First-principles data

GdOCl (R-3m) by r²SCAN+rVV10 -> theoretical density 5.82 g/cm³, decomposition energy ΔE_d (compound minus competing phases) 44 meV per atom, cohesive energy 6.24 eV per atom